Simulation summary

Calculations on a neutral nitrogen interstitial defect in tetragonal SrCoSi (space group P4/nmm) (24-atom cell) with r2SCAN+SOC yield a density of states within about 0.4 eV of the Fermi energy of 0.513 states/eV per atom.